Calculations on ScPtCo2 (space group P4/mmm) (spins 90° spiral) with HSE06 yield a magnetization M of 0.00 μB per atom.
Calculations on C10H5FO3 (space group P-1) with r²SCAN+rVV10 yield an E_hull of 298 meV atom⁻¹, an E_coh of 5.51 eV per atom and a volumetric mass density of 1.74 g/cm^3.
Calculations on electron carriers in ordered W0.5Mo0.5Se2 (space group Cmm2) with r²SCAN with spin–orbit coupling (remark: The undoped crystal's own electrons and holes change the coefficient by 10 μV/K or more up to 10¹⁸ per cm³ at 900 K, and the second set's often at heavier doping and lower temperature too. Those values hang on the gap, and on giving electrons and holes the same relaxation time. r2SCAN usually makes a gap too narrow. HSE06 gives these bands a gap of 1.43 eV) yield a maximum power factor divided by relaxation time at 300 K of 19 ×10¹⁰ W/(m K² s), a maximum power factor divided by relaxation time at 600 K of 55 ×10¹⁰ W/(m K² s) and a maximum power factor divided by relaxation time at 900 K of 85 ×10¹⁰ W/(m K² s).
With r²SCAN, we obtain for a neutral Si vacancy in ordered Ge0.25Si0.75 (space group P-4m2) (site 2g at 0 0.5 0.25, Si-rich) a defect formation enthalpy ΔHf of 3.66 eV.